Computed values

When Gd2W4O15 [P21/c] is calculated with r²SCAN, the magnitude of m$_s$(Gd) with SOC is 6.84 Bohr magnetons.
When Sr$_2$UHfN$_4$ [P2/m, #10] is calculated with r²SCAN, the magnitude of m$_s$(U) with SOC is 1.09 Bohr magnetons.
When TlCa2MnCl8 [P2/m] is calculated with r²SCAN+U+rVV10, the magnitude of m$_s$(Tl) with SOC is 0.26 Bohr magnetons and the magnitude of m$_s$(Mn) with SOC is 4.49 Bohr magnetons.
We ran r²SCAN on Hf$_3$Co$_2$Ir [P4/mmm, #123] and found that its magnitude of m$_s$(Co) with SOC is 1.55 Bohr magnetons, its magnitude of m$_s$(Ir) with SOC is 0.35 Bohr magnetons and its total spin magnetic moment with spin-orbit coupling is 2.76 μB per formula unit.
When K2UWO6 [I4/mmm] is calculated with r²SCAN+U, the magnitude of m$_s$(U) with SOC is 0.81 Bohr magnetons and the magnitude of m$_s$(W) with SOC is 0.38 Bohr magnetons.
When FeRhIr$_2$ [Pmm2, #25] is calculated with r²SCAN, the magnitude of m$_s$(Fe) with SOC is 3.18 Bohr magnetons and the magnitude of m$_s$(Rh) with SOC is 0.18 Bohr magnetons.
We ran r²SCAN+U on Rb2BaPuF8 [I-4m2] and found that its magnitude of m$_s$(Pu) with SOC is 3.45 Bohr magnetons and its total spin magnetic moment with spin-orbit coupling is 3.85 μB per formula unit.
We ran r²SCAN on ZrMn$_6$GaSn$_5$ [P$\bar{6}$m2, #187] and found that its magnitude of m$_s$(Mn) with SOC is 3.51 Bohr magnetons.
When Mg$_3$TiAu$_4$ [Pmmm, #47] is calculated with r²SCAN, the magnitude of m$_s$(Ti) with SOC is 0.81 Bohr magnetons.
When 6H-perovskite Ba$_3$InIr$_2$O$_9$ is calculated with r²SCAN, the magnitude of m$_s$(Ir) with SOC is 0.12 Bohr magnetons.
We ran r²SCAN on MnPdAu$_2$ [P4/mmm, #123] and found that its magnitude of m$_s$(Mn) with SOC is 4.21 Bohr magnetons and its total spin magnetic moment with spin-orbit coupling is 4.42 μB per formula unit.
We ran r²SCAN+U+rVV10 on KBiCuCl6 [C2] and found that its magnitude of m$_s$(Cu) with SOC is 0.62 Bohr magnetons and its total spin magnetic moment with spin-orbit coupling is 1.00 μB per formula unit.
We ran r²SCAN+U on Cs2AgPu3O12 [R-3m] and found that its magnitude of m$_s$(Pu) with SOC is 1.03 Bohr magnetons and its total spin magnetic moment with spin-orbit coupling is 0.97 μB per formula unit.
We ran r²SCAN+U on BiCoPa$_2$O$_8$ [I$\bar{4}$, #82] and found that its magnitude of m$_s$(Co) with SOC is 2.94 Bohr magnetons.
When BaAu(SeO$_3$)$_2$ [C2/c, #15] is calculated with r²SCAN, the magnitude of m$_s$(Au) with SOC is 0.45 Bohr magnetons.
When W$_2$O$_2$Te$_3$Se$_4$Cl$_8$ [Cc, #9] is calculated with r²SCAN+U+rVV10, the magnitude of m$_s$(W) with SOC is 0.33 Bohr magnetons and the total spin magnetic moment with spin-orbit coupling is 1.96 μB per formula unit.